We ran r2SCAN on monoclinic gold tin germanide (Au6Sn2Ge) in #12 and found that its Fermi-level DOS including spin-orbit effects is 0.36 per eV per atom.
We ran r2SCAN on hexagonal Ta4ZnC2As in #187 and found that its Fermi-level DOS including spin-orbit effects is 0.36 per eV per atom.
When tetragonal intermetallic CoRhIr2 in #139 is calculated with r2SCAN, the Fermi-level DOS including spin-orbit effects is 0.71 per eV per atom and the cohesive energy E_c including the spin-orbit interaction is 5.67 eV atom⁻¹.
When hexagonal Ti2CBi in #194 is calculated with r2SCAN, the Fermi-level DOS including spin-orbit effects is 0.74 per eV per atom.
We ran r2SCAN on monoclinic magnesium hafnium titanium nitride (MgHf2Ti3N6) in #12 and found that its Fermi-level DOS including spin-orbit effects is 0.27 per eV per atom and its cohesive energy E_c including the spin-orbit interaction is 6.52 eV atom⁻¹.
We ran r²SCAN+rVV10 on Y5GaTe5 in C2/m and found that its Fermi-level DOS including spin-orbit effects is 0.11 per eV per atom.
We ran r2SCAN on monoclinic nickel platinum silicide (NiPtSi2) in #11 and found that its Fermi-level DOS including spin-orbit effects is 0.35 per eV per atom and its cohesive energy E_c including the spin-orbit interaction is 5.33 eV atom⁻¹.
We ran r2SCAN on MgTi3Pt4 in Pmma and found that its Fermi-level DOS including spin-orbit effects is 0.56 per eV per atom and its cohesive energy E_c including the spin-orbit interaction is 5.46 eV atom⁻¹.
We ran r2SCAN on cubic intermetallic Sc4Rh7Sn6 in #229 and found that its Fermi-level DOS including spin-orbit effects is 0.45 per eV per atom.
When rhombohedral barium manganese neptunium nitride (Ba2Mn2NpN6) in #166 is calculated with r2SCAN, the Fermi-level DOS including spin-orbit effects is 0.35 per eV per atom.
When tetragonal intermetallic Mn3Pt in #139 is calculated with r2SCAN, the Fermi-level DOS including spin-orbit effects is 0.39 per eV per atom and the cohesive energy E_c including the spin-orbit interaction is 4.18 eV atom⁻¹.
We ran r2SCAN on rhombohedral intermetallic SrPt2Al in #166 and found that its Fermi-level DOS including spin-orbit effects is 0.43 per eV per atom.
We ran r2SCAN on triclinic actinium protactinium oxide (AcPa9O20) in #2 and found that its Fermi-level DOS including spin-orbit effects is 0.85 per eV per atom.
When monoclinic intermetallic Ba8Ir2Au in #12 is calculated with r2SCAN, the Fermi-level DOS including spin-orbit effects is 0.66 per eV per atom.
When hexagonal Zr5CSb3 in #193 is calculated with r2SCAN, the Fermi-level DOS including spin-orbit effects is 0.67 per eV per atom.
We ran r2SCAN on Y2RhPt in Pmc21 and found that its Fermi-level DOS including spin-orbit effects is 0.50 per eV per atom and its cohesive energy E_c including the spin-orbit interaction is 5.71 eV atom⁻¹.